Computed values

Formula, Space group, Theory, Energy above the convex hull [meV per atom], Cohesive energy (E_coh) [eV atom⁻¹], D(EF) [per eV per atom], Bare electronic specific heat coefficient γ [mJ/(mol K²)], Volumetric mass density [g/cm^3], Spin-orbit-corrected formation energy per atom [eV atom⁻¹]
tetragonal LaPt3Sb, I4mm, r2SCAN, 78, 5.59, 0.52, 6.10, 13.37, -0.850